When tetragonal CoBa3ON2 (P4/mmm) is calculated with r2SCAN, the bulk over shear modulus is 2.14, the longitudinal sound speed is 4.37 km/s, the transverse sound speed is 2.35 km/s, the mean sound speed is 2.62 km/s, the Debye temperature is 279 K and the minimum lattice thermal conductivity is 0.65 W/(m K). We ran r2SCAN on hexagonal V4C2AsP (P-6m2) (remark: metallic, and in good metals electrons carry most of the heat) and found that its bulk over shear modulus is 1.56, its longitudinal sound speed is 8.30 km/s, its transverse sound speed is 4.88 km/s, its mean sound speed is 5.41 km/s, its Debye temperature is 716 K and its minimum lattice thermal conductivity is 2.0 W/(m K). When Ti6NbRh5 (Immm) is calculated with r2SCAN (remark: metallic, and in good metals electrons carry most of the heat), the bulk over shear modulus is 2.83, the longitudinal sound speed is 5.90 km/s, the transverse sound speed is 2.89 km/s, the mean sound speed is 3.25 km/s, the Debye temperature is 392 K and the minimum lattice thermal conductivity is 1.1 W/(m K). When triclinic TiNb3P6O24 (P1) is calculated with r2SCAN+U, the bulk over shear modulus is 2.13, the longitudinal sound speed is 6.23 km/s, the transverse sound speed is 3.35 km/s, the mean sound speed is 3.74 km/s, the Debye temperature is 459 K and the minimum lattice thermal conductivity is 1.2 W/(m K).